We ran r²SCAN+U on NiPtGeO6 [P-31c] and found that its field gradient Vzz (Ni) is -0.80 ×10²¹ V/m², its field gradient's asymmetry (Ni) is 0.00, its quadrupole coupling size (Ni) is 3.13 MHz, its highest NQR line (Ni) is 1.56 MHz, its field gradient Vzz (Ge) is 3.17 ×10²¹ V/m² and its field gradient's asymmetry (Ge) is 0.00.
We ran DFT-r2SCAN on Hf6P2N [C2/m] and found that its field gradient Vzz (P) is -2.69 ×10²¹ V/m², its field gradient's asymmetry (P) is 0.60, its field gradient Vzz (N) is 1.39 ×10²¹ V/m², its field gradient's asymmetry (N) is 0.83, its quadrupole coupling size (N) is 0.687 MHz and its highest NQR line (N) is 0.658 MHz.
When NiFeF4 (nickel iron fluoride) [Pnc2] is calculated with r²SCAN+U, the field gradient Vzz (Ni) is 0.57 ×10²¹ V/m², the field gradient's asymmetry (Ni) is 0.14, the quadrupole coupling size (Ni) is 2.24 MHz, the highest NQR line (Ni) is 1.12 MHz, the field gradient Vzz (Fe) is 19.8 ×10²¹ V/m² and the field gradient's asymmetry (Fe) is 0.09.
When C4H4BrCuO4PS [P21/c] is calculated with r²SCAN+rVV10, the field gradient Vzz (S) is 15.6 ×10²¹ V/m², the field gradient's asymmetry (S) is 0.48, the quadrupole coupling size (S) is 26.2 MHz, the highest NQR line (S) is 13.6 MHz, the field gradient Vzz (Br) is 74.8 ×10²¹ V/m² and the field gradient's asymmetry (Br) is 0.09.